Q: What does r²SCAN+rVV10 with independent particles and HSE06's gap, at 589 nm give for Ag2ZnSiS4 (Pc) (gap: HSE06, wavelength: 589, thickness: 500)?
A: The refractive index n at 589 nm (below the direct band gap) is 2.49 and the Δn at 589 nm (for hν < direct E<sub>g</sub>) is 0.059.